We ran r2SCAN+rVV10 on CuC10N2H6I4Cl2 (No. 2) and found that its μ_Cu is 0.58 Bohr magnetons, its μ_N is 0.05 Bohr magnetons and its μ_Cl is 0.10 Bohr magnetons. When spodiosite-type Ca2CrO4Cl is calculated with r2SCAN+U, the μ_Cr is 0.76 Bohr magnetons. When CaVO3 (No. 167) is calculated with r²SCAN, the μ_V is 0.82 Bohr magnetons. We ran r2SCAN+rVV10 on TlNpBr4 (No. 15) and found that its μ_Np is 3.75 Bohr magnetons. When Rb2PuO2Br4 (No. 12) is calculated with r2SCAN+rVV10, the μ_Pu is 1.62 Bohr magnetons and the μ_O is -0.10 Bohr magnetons. We ran r²SCAN on YSc2In (P4/mmm) and found that its μ_Y is 0.30 Bohr magnetons, its μ_Sc is 0.53 Bohr magnetons and its μ_In is -0.08 Bohr magnetons. When CsV2Cl6 (C2/m) is calculated with r2SCAN+U+rVV10, the μ_V is 2.15 Bohr magnetons. When Co2Pd3 (No. 166) is calculated with r²SCAN, the μ_Co is 2.11 Bohr magnetons. When Pd6PtZn2 (No. 136) is calculated with r²SCAN, the μ_Pt is 0.10 Bohr magnetons. When Co3Ir (No. 44) is calculated with r²SCAN, the μ_Ir is 0.56 Bohr magnetons. We ran r²SCAN on Ni2Rh5Pt (No. 139) and found that its μ_Ni is 1.04 Bohr magnetons and its μ_Pt is 0.26 Bohr magnetons. We ran r²SCAN on AgMnIn4S8 (No. 160) and found that its μ_Ag is -0.05 Bohr magnetons and its μ_Mn is 3.89 Bohr magnetons. We ran r²SCAN on Sc12MgCo6 (No. 204) and found that its μ_Sc is 0.16 Bohr magnetons, its μ_Mg is 0.13 Bohr magnetons and its μ_Co is -0.77 Bohr magnetons. When CuCrSbO6 (No. 102) is calculated with r2SCAN+U, the μ_Cu is 1.04 Bohr magnetons and the μ_Cr is -1.69 Bohr magnetons. When Li4Pu3AsS8 (No. 166) is calculated with r²SCAN, the μ_Pu is 4.70 Bohr magnetons and the μ_As is 0.04 Bohr magnetons. When Sr2La2Cr3MoO12 (No. 12) is calculated with r2SCAN+U, the μ_Mo is -0.47 Bohr magnetons.